Within DFT (PBEsol), GaBNP (space group Cm, #8) is found to have a unit-cell volume (Z = 4) of 192.1 Å³. Within r2SCAN meta-GGA, Be5Al6O14 (space group P21) is found to have a unit-cell volume (Z = 2) of 406.0 Å³ and a volume per atom of 8.120 Å³. Within rSCAN, AlAuMo (space group I4mm, #107) is found to have a unit-cell volume (Z = 2) of 94.83 Å³. Within PET-OMat-S (machine-learned potential), Nb2HfN3 (space group P2/m, #10) is found to have a unit-cell volume (Z = 2) of 135.3 Å³ and a volume per atom of 11.27 Å³. Within DFT (PBEsol), monoclinic NbTe2 is found to have a unit-cell volume of 451.3 Å³ and a number of atoms in the cell of 18. In3AlN2P2 (space group Amm2) was studied in HSE06 hybrid DFT, where its unit-cell volume equals 298.4 Å³ and its number of formula units Z equals 2. Within WC, SnTl2Cl6 (space group Fm-3m, #225) is found to have a unit-cell volume (36 atoms) of 958.0 Å³. Ti3Zr2N5 (space group C2/m, #12) was studied in DFT (PBE), where its unit-cell volume equals 214.1 Å³ and its number of formula units Z equals 2. Within r2SCAN+rVV10, TaHgS2 (space group P6_3/mmc, #194) is found to have a unit-cell volume of 171.4 Å³, a number of atoms in the cell of 8 and a volume per atom of 21.42 Å³. Within HSE06 hybrid DFT, Ti3Ta2N5 (space group P-6m2, #187) is found to have a unit-cell volume (Z = 1) of 100.9 Å³. delafossite FeCuO2 (space group R-3m, #166) was studied in HSE06 hybrid DFT, where its unit-cell volume (hexagonal axes, 12 atoms) equals 137.3 Å³ and its volume per atom equals 11.44 Å³. Within r2SCAN meta-GGA, CrLi2F4 (space group C2/m, #12) is found to have a unit-cell volume of 151.7 Å³ and a number of formula units Z of 2. Within DFT (PBEsol), MgAg2GeSe4 (space group C2) is found to have a unit-cell volume (Z = 2) of 403.6 Å³ and a volume per atom of 25.22 Å³. Within r2SCAN meta-GGA, InCu3Pd4 (space group I4/mmm, #139) is found to have a unit-cell volume (Z = 2) of 227.2 Å³. SnGeTe2 (space group Cm) was studied in PET-MAD-S 1.6 (machine-learned potential) (remark: doubtful), where its unit-cell volume equals 243.4 Å³, its number of formula units Z equals 2 and its volume per atom equals 30.43 Å³. Within r2SCAN+rVV10, RhF5 (space group C2/c) is found to have a unit-cell volume of 296.6 Å³, a number of atoms in the cell of 24 and a volume per atom of 12.36 Å³.